Simulation summary

rhombohedral Zr$_2$CoZn$_3$ (R$\bar{3}$m, rhombohedral) was studied in r2SCAN meta-GGA, where its reflectance at a wavelength of 450 nm equals 47 %, its reflectance at a wavelength of 550 nm equals 53 %, its reflectance at a wavelength of 633 nm equals 59 % and its reflectance at a wavelength of 650 nm equals 60 %.